Compound & Space group & Theory & Remark & Result \\
\hline
tetragonal Mg3 N2 O1 Zn1 & P4/mmm, tetragonal & rVV10 & - & volume of the unit cell 80.19 Å³; number of formula units Z 1 \\
B2 MgAg & Pm3̄m, cubic & r²SCAN & - & volume of the unit cell (Z = 1) 36.09 Å³; volume per atom 18.04 Å³ \\
triclinic Cd2 Mg3 S4 Se2 Zn1 & P1, triclinic & r²SCAN & - & volume of the unit cell 288.0 Å³; number of atoms in the cell 12 \\
Al4PAs3 & I-42m & PET-OMat-S (machine-learned potential) & - & volume of the unit cell 365.4 Å³; number of atoms in the cell 16; volume per atom 22.84 Å³ \\
trigonal Sn1 Sr2 Tl2 Zn1 & P3m1, trigonal & r²SCAN & - & volume of the unit cell 175.7 Å³; number of atoms in the cell 6 \\
orthorhombic Ag2 As1 In4 P1 Te4 & C222, orthorhombic & PBEsol & doubtful: it relaxed to a cell whose proportions differ from the given one's by over 8% & volume of the unit cell (24 atoms) 739.7 Å³; volume per atom 30.82 Å³ \\
hexagonal Ni4 Pd1 Sr1 & P6̄m2, hexagonal & PBEsol & - & volume of the unit cell (6 atoms) 88.79 Å³; volume per atom 14.80 Å³ \\
InGaN2 & P3m1 & PBEsol & - & volume of the unit cell (4 atoms) 53.59 Å³ \\
tetragonal Gd1 Rh2 Si2 & I4/mmm, tetragonal & LAK & - & volume of the unit cell (Z = 2) 168.3 Å³ \\
Cs3Hf12N16 & P321 & r²SCAN+rVV10 & - & volume of the unit cell 456.0 Å³; number of atoms in the cell 31; volume per atom 14.71 Å³ \\
La2Ni2Ga & Cmmm & PBEsol & - & volume of the unit cell (10 atoms) 206.3 Å³; volume per atom 20.63 Å³ \\
orthorhombic ordered K₀.₈₇₅Li₀.₁₂₅ScCl₂F₂ & Fmm2, orthorhombic & HSE06 & - & volume of the unit cell (192 atoms) 4372 Å³ \\